crystal	symmetry	theory	remark	energy relative to the I4mm ordering [meV per atom]
La2Lu2SiGeO	Cmmm	HSE06	doubtful: it includes the strain energy of another functional's geometry	0.168